Q: What does DFT-PBEsol give for Pt5Se4 (space group P21/c)?
A: The electron phonon coupling lambda is 0.23, the three lowest branches share of lambda is 15 %, the superconducting temperature is 0.00 K, the superconducting temperature anisotropic is 0.00 K, the Sommerfeld coefficient with phonon enhancement is 8.6 mJ/(K² mol of formula units) and the states of both spins at Fermi level is 0.33 per eV per atom.

Task: estimate the DFT (r2SCAN) result for NiNdC₂ (space group No. 38).
Answer: electron phonon coupling lambda 0.62, three lowest branches share of lambda 34 %, superconducting temperature without 4f moments 5.3 K, superconducting temperature anisotropic without 4f moments 6.0 K, superconducting temperature by McMillan's formula without 4f moments 6.2 K and superconducting temperature by Allen and Dynes formula without 4f moments 6.4 K

Task: estimate the DFT (r2SCAN) result for LiCaPb (space group P-6m2).
Answer: electron phonon coupling lambda 0.30, three lowest branches share of lambda 25 %, superconducting temperature 0.00 K, superconducting temperature anisotropic 0.00 K, Sommerfeld coefficient with phonon enhancement 2.9 mJ/(K² mol of formula units) and states of both spins at Fermi level 0.32 per eV per atom

Q: What does PBEsol + spin-orbit coupling give for tin triphosphide (space group No. 166)?
A: The electron phonon coupling lambda is 0.44, the three lowest branches share of lambda is 21 %, the superconducting temperature is 0.62 K, the superconducting temperature anisotropic is 0.79 K, the superconducting temperature by McMillan's formula is 0.78 K and the superconducting temperature by Allen and Dynes formula is 0.79 K.

Task: estimate the DFT (r2SCAN) result for La5Sb3Br (space group P63/mcm).
Answer: electron phonon coupling lambda 0.35, three lowest branches share of lambda 5 %, superconducting temperature 0.00 K, superconducting temperature anisotropic 0.00 K, Sommerfeld coefficient with phonon enhancement 17 mJ/(K² mol of formula units) and states of both spins at Fermi level 0.61 per eV per atom

Task: estimate the DFT-PBEsol result for MnPtAl (space group P63/mmc).
Answer: electron phonon coupling lambda (carriers by spin, minority) 0.63 and transport electron phonon coupling (carriers by spin, minority) 0.66

Q: What does DFT (r2SCAN) give for TlPr (space group No. 221)?
A: The electron phonon coupling lambda is 0.28, the three lowest branches share of lambda is 68 %, the superconducting temperature without 4f moments is 0.00 K, the superconducting temperature anisotropic without 4f moments is 0.00 K, the Sommerfeld coefficient with phonon enhancement is 4.0 mJ/(K² mol of formula units) and the states of both spins at Fermi level is 0.67 per eV per atom.

When AlSrSi (phase not stated) is measured, the superconducting temperature is 5.1 K.
Q: What does DFT (r2SCAN) give for AlSrSi (space group No. 187)?
A: The electron phonon coupling lambda is 0.74, the three lowest branches share of lambda is 61 %, the superconducting temperature is 4.7 K, the superconducting temperature anisotropic is 5.1 K, the superconducting temperature by McMillan's formula is 5.0 K and the superconducting temperature by Allen and Dynes formula is 5.2 K.

Q: What does PBEsol + spin-orbit coupling give for Au₂Y₃ (space group No. 127)?
A: The electron phonon coupling lambda is 0.44, the three lowest branches share of lambda is 30 %, the superconducting temperature is 0.26 K, the superconducting temperature anisotropic is 0.24 K, the superconducting temperature by McMillan's formula is 0.33 K and the superconducting temperature by Allen and Dynes formula is 0.33 K.

Experiment gives Mo8P5 (Pm) a superconducting temperature of 5.8 K.
Task: estimate the DFT (r2SCAN) result for Mo8P5 (space group Pm).
Answer: electron phonon coupling lambda 0.60, three lowest branches share of lambda 30 %, superconducting temperature 3.0 K, superconducting temperature anisotropic 3.7 K, superconducting temperature by McMillan's formula 3.4 K and superconducting temperature by Allen and Dynes formula 3.5 K

Q: What does PBEsol + spin-orbit coupling give for AlZnIr₂ (space group No. 123)?
A: The electron phonon coupling lambda is 0.15, the three lowest branches share of lambda is 49 %, the superconducting temperature is 0.00 K, the superconducting temperature anisotropic is 0.00 K, the Sommerfeld coefficient with phonon enhancement is 2.9 mJ/(K² mol of formula units) and the states of both spins at Fermi level is 0.26 per eV per atom.

Q: What does DFT (r2SCAN) give for Hf2V3Ir (space group R-3m)?
A: The electron phonon coupling lambda is 0.16, the three lowest branches share of lambda is 13 %, the superconducting temperature is 0.00 K, the superconducting temperature anisotropic is 0.00 K, the Sommerfeld coefficient with phonon enhancement is 6.3 mJ/(K² mol of formula units) and the states of both spins at Fermi level is 0.38 per eV per atom.

Q: What does DFT (r2SCAN) give for SnAuCu (space group No. 139)?
A: The electron phonon coupling lambda is 0.47, the three lowest branches share of lambda is 40 %, the superconducting temperature is 0.40 K, the superconducting temperature anisotropic is 0.47 K, the superconducting temperature by McMillan's formula is 0.47 K and the superconducting temperature by Allen and Dynes formula is 0.48 K.

Q: What does DFT (r2SCAN) give for Ba3Ga2Al3 (space group P63/mmc)?
A: The electron phonon coupling lambda is 0.61, the three lowest branches share of lambda is 12 %, the superconducting temperature is 1.9 K, the superconducting temperature anisotropic is 1.9 K, the superconducting temperature by McMillan's formula is 2.3 K and the superconducting temperature by Allen and Dynes formula is 2.3 K.

Task: estimate the DFT (r2SCAN) result for Nb₃N₂ (space group No. 167).
Answer: electron phonon coupling lambda 0.71, three lowest branches share of lambda 19 %, superconducting temperature 7.9 K, superconducting temperature anisotropic 8.5 K, superconducting temperature by McMillan's formula 8.8 K and superconducting temperature by Allen and Dynes formula 9.1 K

Task: estimate the DFT (r2SCAN) result for Y₄AsPSe₂ (space group No. 10).
Answer: electron phonon coupling lambda 0.30, three lowest branches share of lambda 10 %, superconducting temperature 0.00 K, superconducting temperature anisotropic 0.00 K, Sommerfeld coefficient with phonon enhancement 8.5 mJ/(K² mol of formula units) and states of both spins at Fermi level 0.35 per eV per atom

Q: What does DFT (r2SCAN) give for rock-salt InAs (space group Fm-3m)?
A: The electron phonon coupling lambda is 1.11, the three lowest branches share of lambda is 67 %, the superconducting temperature is 8.1 K, the superconducting temperature anisotropic is 9.2 K, the superconducting temperature by McMillan's formula is 8.0 K and the superconducting temperature by Allen and Dynes formula is 8.6 K.

Task: estimate the DFT-PBEsol result for Al₅Mn₃ (space group No. 139).
Answer: electron phonon coupling lambda (carriers by spin, minority) 0.24 and transport electron phonon coupling (carriers by spin, minority) 0.24

Task: estimate the DFT-PBEsol result for PdMgEu (space group No. 62).
Answer: electron phonon coupling lambda (carriers by spin, minority) 0.18 and transport electron phonon coupling (carriers by spin, minority) 0.18

Task: estimate the DFT (r2SCAN) result for Mg₃Dy (space group No. 225).
Answer: electron phonon coupling lambda 0.26, three lowest branches share of lambda 56 %, superconducting temperature without 4f moments 0.00 K, superconducting temperature anisotropic without 4f moments 0.00 K, Sommerfeld coefficient with phonon enhancement 5.3 mJ/(K² mol of formula units) and states of both spins at Fermi level 0.45 per eV per atom

Q: What does PBEsol + spin-orbit coupling give for AlAuSr (space group No. 198)?
A: The electron phonon coupling lambda is 0.21, the three lowest branches share of lambda is 23 %, the superconducting temperature is 0.00 K, the superconducting temperature anisotropic is 0.00 K, the Sommerfeld coefficient with phonon enhancement is 2.2 mJ/(K² mol of formula units) and the states of both spins at Fermi level is 0.26 per eV per atom.

Task: estimate the DFT (r2SCAN) result for In₆ScY (space group No. 123).
Answer: electron phonon coupling lambda 0.50, three lowest branches share of lambda 18 %, superconducting temperature 0.91 K, superconducting temperature anisotropic 0.97 K, superconducting temperature by McMillan's formula 1.1 K and superconducting temperature by Allen and Dynes formula 1.1 K